Computed values

Within r²SCAN, LaCrAsO(1 0 0) (P4/nmm) (terminated by LaCrAsO over LaCrAsO) is found to have a mean in-plane tensile surface stress of -0.5 N/m. Within r²SCAN, LaSbP2 (Cm) is found to have a CIELAB lightness of 73, an a* (CIELAB colour) of 0.00, a color parameter b* of -4 and a C* (CIELAB color) of 4.